Computed values

Formula  Symmetry  Method  Result
YScGa2N4  C2/m  PET-MAD-S 1.6 (machine-learned potential)  unit cell volume 177.9 Å³; number of atoms in the cell 16; volume per atom 11.12 Å³
B2 MnNi  -  LDA  unit cell volume 22.76 Å³; number of atoms in the cell 2; volume per atom 11.38 Å³
Mg3ZnO4 (magnesium zinc oxide)  Pm-3m, No. 221  GGA-PBEsol  volume of the conventional unit cell 77.29 Å³; number of formula units Z 1
NaHg2InO4 (sodium mercury indium oxide)  C2/m, No. 12  r2SCAN+rVV10  cell volume V (Z = 2) 240.2 Å³
lead(II) fluoride  Fm-3m, No. 225  GGA-PBE  unit cell volume (Z = 4) 216.1 Å³
RaCaCO3F2  P63/mmc, No. 194  GGA-PBEsol  cell volume (16 atoms) 221.3 Å³; volume per atom 13.83 Å³
SnSc4S7 (tin scandium sulfide)  P-3m1, No. 164  rVV10  volume of the unit cell (12 atoms) 267.3 Å³
AuSn2Sb3 (gold tin antimonide)  Cc, No. 9  GGA-PBEsol  unit cell volume (24 atoms) 799.3 Å³
MoSn2 intermetallic  P6222, No. 180  vdW-DF-cx  unit cell volume (18 atoms) 368.5 Å³; volume per atom 20.47 Å³
Al4Si4TeS3  Pm, No. 6  rVV10  unit cell volume 283.3 Å³; number of formula units Z 1
GaCrTe3  R-3  r2SCAN+rVV10  unit cell volume (hexagonal axes, 30 atoms) 856.2 Å³
GeSi4C7  P-6, No. 174  PBE+D3(BJ)  volume of the unit cell (Z = 1) 154.2 Å³; volume per atom 12.85 Å³
TiFeAs2 (titanium iron arsenide)  P-3m1, No. 164  r²SCAN  cell volume (8 atoms) 149.8 Å³; volume per atom 18.72 Å³
IrNiSi4 (iridium nickel silicide)  P4/mmm, No. 123  PET-OMat-S (machine-learned potential)  unit cell volume (Z = 1) 86.65 Å³
TiSi2O6  P-31m, No. 162  HSE  volume of the unit cell 76.82 Å³; number of formula units Z 1
Ge3N4  P31c  GGA-PBE  unit cell volume 358.7 Å³; number of atoms in the cell 28
PtSi4C4Sn  P3m1  PET-OMat-S (machine-learned potential)  unit cell volume 129.7 Å³; number of formula units Z 1
PdO2  Fm-3m  GGA-PBE  unit-cell volume (Z = 4) 125.4 Å³; volume per atom 10.45 Å³
barium monoferrite  Cmc21, No. 36  r²SCAN  cell volume (56 atoms) 861.3 Å³; volume per atom 15.38 Å³
Ge2SnSiO8  Imm2, No. 44  SevenNet-0+D3(BJ) (machine-learned potential)  volume of the conventional unit cell 236.2 Å³; number of formula units Z 2
Sn2ZnMgP3Sb  P1, No. 1  r²SCAN  volume of the conventional unit cell 206.7 Å³; number of formula units Z 1
SnBiTe3 (tin bismuth telluride)  R-3, No. 148  r2SCAN+D3(BJ)-ATM  unit cell volume (hexagonal axes) 1083 Å³; number of formula units Z 6
rhombohedral tungsten disulfide  -  GFN1-xTB (tight binding)  cell volume (hexagonal axes) 152.5 Å³; number of atoms in the cell 9; volume per atom 16.95 Å³
K2PtS2 (potassium platinum sulfide)  Cmc21, No. 36  r²SCAN  cell volume (20 atoms) 497.7 Å³